DFT results

β-boric oxide (space group Cmc2$_{1}$), compare: structure / LDA against the same structure relaxed again / LDA energy above the lower-energy polymorph in the trial report: -63 meV atom⁻¹